PET-OMat-S (machine-learned potential) predicts that NiAs-type molybdenum mononitride (P63/mmc) has a cell volume of 40.32 Å³ and a number of formula units Z of 2.
DFT (PBEsol) predicts that RuCoNiSi6 (P3m1) has a cell volume of 120.3 Å³ and a number of atoms in the cell of 9.
revPBE gives xenotime holmium phosphate a cell volume of 297.8 Å³ and a number of atoms in the cell of 24.
SevenNet-0+D3(BJ) (machine-learned potential) predicts that LaBiGa2O6 (Imm2) has a cell volume (Z = 2) of 238.1 Å³ and a volume per atom of 11.91 Å³.